Simulation summary

We ran r²SCAN with spin–orbit coupling on p-type carriers in LaWBO₆ (P2₁) and found that its thermopower at 300 K for a doping level of 1e+18 cm⁻³ is 738 μV/K, its thermopower at 300 K for a doping level of 1e+19 cm⁻³ is 540 μV/K, its thermopower at 300 K for a doping level of 1e+20 cm⁻³ is 345 μV/K and its thermopower at 300 K for a doping level of 1e+21 cm⁻³ is 166 μV/K.
When p-type carriers in CdGaSbSe (R3m) is calculated with r²SCAN with spin–orbit coupling (remark: The undoped crystal's own electrons and holes change the coefficient by 10 μV/K or more up to 10¹⁸ per cm³ at 600 K and up to 10¹⁸ at 900 K, and the second set's often at heavier doping and lower temperature too. Those values hang on the gap, and on giving electrons and holes the same relaxation time. r2SCAN usually makes a gap too narrow. HSE06 gives these bands a gap of 0.74 eV), the thermopower at 300 K for a doping level of 1e+18 cm⁻³ is 303 μV/K, the thermopower at 300 K for a doping level of 1e+19 cm⁻³ is 138 μV/K and the thermopower at 300 K for a doping level of 1e+20 cm⁻³ is 61 μV/K.
When p-type carriers in Th3P4-type Th₃Sb₄ is calculated with HSE06 with spin–orbit coupling, the thermopower at 300 K for a doping level of 1e+18 cm⁻³ is 61 μV/K, the thermopower at 300 K for a doping level of 1e+19 cm⁻³ is 216 μV/K, the thermopower at 300 K for a doping level of 1e+20 cm⁻³ is 133 μV/K and the thermopower at 300 K for a doping level of 1e+21 cm⁻³ is 42 μV/K.
We ran HSE06 with spin–orbit coupling on holes in YMgInS4 (Imma) and found that its thermopower at 300 K for a doping level of 1e+18 cm⁻³ is 571 μV/K, its thermopower at 300 K for a doping level of 1e+19 cm⁻³ is 376 μV/K, its thermopower at 300 K for a doping level of 1e+20 cm⁻³ is 198 μV/K and its thermopower at 300 K for a doping level of 1e+21 cm⁻³ is 77 μV/K.
When p-type carriers in Na₂TeO₄ (Pbcn) is calculated with r²SCAN with spin–orbit coupling (remark: The holes are so heavy that they may hop rather than move in bands, which the calculation assumes), the thermopower at 300 K for a doping level of 1e+18 cm⁻³ is 702 μV/K, the thermopower at 300 K for a doping level of 1e+19 cm⁻³ is 504 μV/K, the thermopower at 300 K for a doping level of 1e+20 cm⁻³ is 309 μV/K and the thermopower at 300 K for a doping level of 1e+21 cm⁻³ is 136 μV/K.
When electron transport in wadsleyite (Mg₂SiO₄) is calculated with r²SCAN with spin–orbit coupling, the thermopower at 300 K for a doping level of 1e+18 cm⁻³ is -378 μV/K, the thermopower at 300 K for a doping level of 1e+19 cm⁻³ is -190 μV/K and the thermopower at 300 K for a doping level of 1e+20 cm⁻³ is -57 μV/K.
When electron transport in PMCA Cu₂ZnSnS₄ is calculated with r²SCAN with spin–orbit coupling (remark: The undoped crystal's own electrons and holes change the coefficient by 10 μV/K or more up to 10¹⁸ per cm³ at 300 K, up to 10¹⁹ at 600 K and up to 10²⁰ at 900 K, and the second set's often at heavier doping and lower temperature too. Those values hang on the gap, and on giving electrons and holes the same relaxation time. r2SCAN usually makes a gap too narrow. HSE06 gives these bands a gap of 0.98 eV), the thermopower at 300 K for a doping level of 1e+18 cm⁻³ is -301 μV/K, the thermopower at 300 K for a doping level of 1e+19 cm⁻³ is -170 μV/K and the thermopower at 300 K for a doping level of 1e+20 cm⁻³ is -56 μV/K.
We ran r²SCAN with spin–orbit coupling on electron transport in NaGaGe₂O₆ (C2/c) and found that its thermopower at 300 K for a doping level of 1e+18 cm⁻³ is -355 μV/K, its thermopower at 300 K for a doping level of 1e+19 cm⁻³ is -170 μV/K and its thermopower at 300 K for a doping level of 1e+20 cm⁻³ is -48 μV/K.
When electron transport in SrSnSiS₄ (P2₁/m) is calculated with HSE06 with spin–orbit coupling, the thermopower at 300 K for a doping level of 1e+18 cm⁻³ is -585 μV/K, the thermopower at 300 K for a doping level of 1e+19 cm⁻³ is -387 μV/K, the thermopower at 300 K for a doping level of 1e+20 cm⁻³ is -191 μV/K and the thermopower at 300 K for a doping level of 1e+21 cm⁻³ is -29 μV/K.
When p-type carriers in Bi₃InSe₆ (R3m) is calculated with HSE06 with spin–orbit coupling, the thermopower at 300 K for a doping level of 1e+18 cm⁻³ is 340 μV/K, the thermopower at 300 K for a doping level of 1e+19 cm⁻³ is 165 μV/K and the thermopower at 300 K for a doping level of 1e+20 cm⁻³ is 58 μV/K.
We ran r²SCAN with spin–orbit coupling on p-type carriers in cubic SrSnO₃ and found that its thermopower at 300 K for a doping level of 1e+18 cm⁻³ is 719 μV/K, its thermopower at 300 K for a doping level of 1e+19 cm⁻³ is 521 μV/K, its thermopower at 300 K for a doping level of 1e+20 cm⁻³ is 325 μV/K and its thermopower at 300 K for a doping level of 1e+21 cm⁻³ is 146 μV/K.
We ran r²SCAN with spin–orbit coupling on electron transport in CdZnSe₂ (P3m1) and found that its thermopower at 300 K for a doping level of 1e+18 cm⁻³ is -221 μV/K and its thermopower at 300 K for a doping level of 1e+19 cm⁻³ is -76 μV/K.
We ran r²SCAN with spin–orbit coupling on p-type carriers in ZrOSe (P2₁3) and found that its thermopower at 300 K for a doping level of 1e+18 cm⁻³ is 522 μV/K, its thermopower at 300 K for a doping level of 1e+19 cm⁻³ is 326 μV/K, its thermopower at 300 K for a doping level of 1e+20 cm⁻³ is 146 μV/K and its thermopower at 300 K for a doping level of 1e+21 cm⁻³ is 42 μV/K.
When electrons in CuAlBr4 (P-42c) is calculated with r²SCAN with spin–orbit coupling, the thermopower at 300 K for a doping level of 1e+18 cm⁻³ is -351 μV/K, the thermopower at 300 K for a doping level of 1e+19 cm⁻³ is -167 μV/K and the thermopower at 300 K for a doping level of 1e+20 cm⁻³ is -47 μV/K.
We ran HSE06 on electron transport in RbHoS₂ (R3̄m) and found that its thermopower at 300 K for a doping level of 1e+18 cm⁻³ is -526 μV/K, its thermopower at 300 K for a doping level of 1e+19 cm⁻³ is -329 μV/K, its thermopower at 300 K for a doping level of 1e+20 cm⁻³ is -148 μV/K and its thermopower at 300 K for a doping level of 1e+21 cm⁻³ is -40 μV/K.
When p-type carriers in Cs₂LiNbS₄ (P1̄) is calculated with HSE06 with spin–orbit coupling, the thermopower at 300 K for a doping level of 1e+18 cm⁻³ is 651 μV/K, the thermopower at 300 K for a doping level of 1e+19 cm⁻³ is 453 μV/K, the thermopower at 300 K for a doping level of 1e+20 cm⁻³ is 259 μV/K and the thermopower at 300 K for a doping level of 1e+21 cm⁻³ is 101 μV/K.
When electrons in Rb2Si4O9 (P63/m) is calculated with HSE06 with spin–orbit coupling, the thermopower at 300 K for a doping level of 1e+18 cm⁻³ is -386 μV/K, the thermopower at 300 K for a doping level of 1e+19 cm⁻³ is -197 μV/K and the thermopower at 300 K for a doping level of 1e+20 cm⁻³ is -59 μV/K.
We ran HSE06 with spin–orbit coupling on electron transport in UH₁₂C₈O₆ (P1̄) (remark: The electrons are so heavy that they may hop rather than move in bands, which the calculation assumes) and found that its thermopower at 300 K for a doping level of 1e+18 cm⁻³ is -774 μV/K, its thermopower at 300 K for a doping level of 1e+19 cm⁻³ is -575 μV/K, its thermopower at 300 K for a doping level of 1e+20 cm⁻³ is -376 μV/K and its thermopower at 300 K for a doping level of 1e+21 cm⁻³ is -169 μV/K.
When electrons in GeSi3 (P-4m2) is calculated with r²SCAN with spin–orbit coupling (remark: The undoped crystal's own electrons and holes change the coefficient by 10 μV/K or more up to 10¹⁸ per cm³ at 600 K and up to 10¹⁹ at 900 K, and the second set's often at heavier doping and lower temperature too. Those values hang on the gap, and on giving electrons and holes the same relaxation time. r2SCAN usually makes a gap too narrow. HSE06 gives these bands a gap of 0.89 eV), the thermopower at 300 K for a doping level of 1e+18 cm⁻³ is -369 μV/K, the thermopower at 300 K for a doping level of 1e+19 cm⁻³ is -189 μV/K, the thermopower at 300 K for a doping level of 1e+20 cm⁻³ is -94 μV/K and the thermopower at 300 K for a doping level of 1e+21 cm⁻³ is -36 μV/K.
We ran HSE06 with spin–orbit coupling on p-type carriers in cubic Mg₂Sn and found that its thermopower at 300 K for a doping level of 1e+18 cm⁻³ is -28 μV/K, its thermopower at 300 K for a doping level of 1e+19 cm⁻³ is 110 μV/K, its thermopower at 300 K for a doping level of 1e+20 cm⁻³ is 85 μV/K and its thermopower at 300 K for a doping level of 1e+21 cm⁻³ is 29 μV/K.
We ran r²SCAN with spin–orbit coupling on electrons in In6MoO12 (R-3) and found that its thermopower at 300 K for a doping level of 1e+18 cm⁻³ is -729 μV/K, its thermopower at 300 K for a doping level of 1e+19 cm⁻³ is -531 μV/K, its thermopower at 300 K for a doping level of 1e+20 cm⁻³ is -334 μV/K and its thermopower at 300 K for a doping level of 1e+21 cm⁻³ is -145 μV/K.
We ran r²SCAN with spin–orbit coupling on holes in AgInP2Se6 (P-31c) (remark: The undoped crystal's own electrons and holes change the coefficient by 10 μV/K or more up to 10¹⁹ per cm³ at 900 K, and the second set's often at heavier doping and lower temperature too. Those values hang on the gap, and on giving electrons and holes the same relaxation time. r2SCAN usually makes a gap too narrow. HSE06 gives these bands a gap of 1.42 eV) and found that its thermopower at 300 K for a doping level of 1e+18 cm⁻³ is 640 μV/K, its thermopower at 300 K for a doping level of 1e+19 cm⁻³ is 442 μV/K, its thermopower at 300 K for a doping level of 1e+20 cm⁻³ is 252 μV/K and its thermopower at 300 K for a doping level of 1e+21 cm⁻³ is 100 μV/K.
We ran r²SCAN with spin–orbit coupling on holes in Ba2ZnF6 (Cmce) (remark: The holes are so heavy that they may hop rather than move in bands, which the calculation assumes) and found that its thermopower at 300 K for a doping level of 1e+18 cm⁻³ is 784 μV/K, its thermopower at 300 K for a doping level of 1e+19 cm⁻³ is 586 μV/K, its thermopower at 300 K for a doping level of 1e+20 cm⁻³ is 389 μV/K and its thermopower at 300 K for a doping level of 1e+21 cm⁻³ is 198 μV/K.
When electrons in TeO3 (Pnma) is calculated with r²SCAN with spin–orbit coupling, the thermopower at 300 K for a doping level of 1e+18 cm⁻³ is -435 μV/K, the thermopower at 300 K for a doping level of 1e+19 cm⁻³ is -242 μV/K, the thermopower at 300 K for a doping level of 1e+20 cm⁻³ is -88 μV/K and the thermopower at 300 K for a doping level of 1e+21 cm⁻³ is -23 μV/K.